Q: What does r²SCAN+rVV10 give for orthorhombic SrSnO3(010) with a tetragonal AgAlS2(101) overlayer?
A: The ideal work of separation (W_sep) is 1.44 J/m², the shortest distance across the interface is 1.75 Å and the interface dipole potential step ΔV is 1.06 eV.

Task: estimate the DFT-r2SCAN result for europium(II,III) sulfide (Eu3S4) (space group I-43d).
Answer: volume dependence of the magnetic moment, ∂ln m/∂ln V 0.08 and incompressibility K 66.2 GPa
Experiment gives it a bulk modulus of 92 GPa (single crystal).

Task: estimate the r²SCAN+SOC result for conduction-band electrons in Zn2SeS (space group P-4m2).
Answer: highest power factor normalised by the relaxation time at room temperature 1.6 ×10¹⁰ W/(m K² s), highest power factor normalised by the relaxation time at 600 K 4.4 ×10¹⁰ W/(m K² s) and highest power factor normalised by the relaxation time at 900 K 7.9 ×10¹⁰ W/(m K² s)

Task: estimate the r²SCAN+rVV10 result for B2S2O9 (space group C2).
Answer: calculated band gap Eg 7.7 eV